Computed values

crystal  symmetry  method  remark  alloy formation enthalpy from the P312 parent compounds CsZnInCl6 and CsZnInBr6 [meV per atom]
CsZnInBr5Cl  P1  B1WC  doubtful: it includes the strain energy of another functional's geometry  0.188